Computed values

Cu₄Pt₇Pd (P-3m1, no. 164)
functional: r²SCAN
states at the Fermi level: 0.92 per eV per atom

GaLi₃Cs₂O₄ (Ibam, no. 72), 300 K
functional: r²SCAN
frequency below which heat is carried (50%): 69 cm-1
frequency below which heat is carried (90%): 245 cm-1